Calculated properties

| Compound | Symmetry | Case | Theory | Result |
|---|---|---|---|---|
| O6 Ru1 Sr3 | R-3 | for T = 600 K | DFT-r2SCAN | frequency at 50% cumulative lattice thermal conductivity 48 cm^-1; frequency at 90% cumulative lattice thermal conductivity 134 cm^-1 |
| Al1 Ba2 Sc1 Te5 | Cmc2₁ | for T = 600 K | r2SCAN+rVV10 | frequency at 50% cumulative lattice thermal conductivity 33 cm^-1; frequency at 90% cumulative lattice thermal conductivity 95 cm^-1 |
| SnS | P212121 | at 300 K | r2SCAN+rVV10 | frequency at 50% cumulative lattice thermal conductivity 26 cm^-1; frequency at 90% cumulative lattice thermal conductivity 91 cm^-1 |
| K2Sn2Se5 | C2/c | at 300 K | r2SCAN+rVV10 | frequency at 50% cumulative lattice thermal conductivity 23 cm^-1; frequency at 90% cumulative lattice thermal conductivity 80 cm^-1 |
| Cu1 O6 Pt1 Te1 | C2/c | for T = 600 K | DFT-r2SCAN | frequency at 50% cumulative lattice thermal conductivity 70 cm^-1; frequency at 90% cumulative lattice thermal conductivity 201 cm^-1 |
| rhombohedral La2NiMnO6 | R-3 | at 600 K | r2SCAN+U | frequency at 50% cumulative lattice thermal conductivity 112 cm^-1; frequency at 90% cumulative lattice thermal conductivity 427 cm^-1 |
| pyrochlore-type lanthanum zirconium oxide | - | for T = 300 K | DFT-r2SCAN | frequency at 50% cumulative lattice thermal conductivity 51 cm^-1; frequency at 90% cumulative lattice thermal conductivity 252 cm^-1 |
| Cu2CdSiS4 | I-42m | at 600 K | DFT-r2SCAN | frequency at 50% cumulative lattice thermal conductivity 32 cm^-1; frequency at 90% cumulative lattice thermal conductivity 63 cm^-1 |
| As1 Ca1 La1 Te1 | R3m | for T = 300 K | r2SCAN+rVV10 | frequency at 50% cumulative lattice thermal conductivity 55 cm^-1; frequency at 90% cumulative lattice thermal conductivity 106 cm^-1 |
| O6 Sr2 Ta1 Tm1 | P2₁/c | for T = 300 K | DFT-r2SCAN | frequency at 50% cumulative lattice thermal conductivity 60 cm^-1; frequency at 90% cumulative lattice thermal conductivity 196 cm^-1 |
| Co1 O14 S2 Te2 Y2 | P-1 | for T = 300 K | r2SCAN+U | frequency at 50% cumulative lattice thermal conductivity 49 cm^-1 |
| CrZrSnO6 | P42nm | at 600 K | r2SCAN+U | frequency at 50% cumulative lattice thermal conductivity 86 cm^-1; frequency at 90% cumulative lattice thermal conductivity 226 cm^-1 |
| Mn2 O4 Se1 Sr2 | Pnma | for T = 300 K | DFT-r2SCAN | frequency at 50% cumulative lattice thermal conductivity 45 cm^-1; frequency at 90% cumulative lattice thermal conductivity 246 cm^-1 |
| Al2 B2 F2 O6 Sn1 | I4₁/amd | for T = 600 K | DFT-r2SCAN | frequency at 50% cumulative lattice thermal conductivity 64 cm^-1; frequency at 90% cumulative lattice thermal conductivity 246 cm^-1 |
| Bi6 Ca1 O20 P4 | P-1 | for T = 300 K | DFT-r2SCAN | frequency at 50% cumulative lattice thermal conductivity 33 cm^-1; frequency at 90% cumulative lattice thermal conductivity 225 cm^-1 |
| CrSiTe3 | R-3 | at 300 K | r2SCAN+rVV10 | frequency at 50% cumulative lattice thermal conductivity 44 cm^-1; frequency at 90% cumulative lattice thermal conductivity 78 cm^-1 |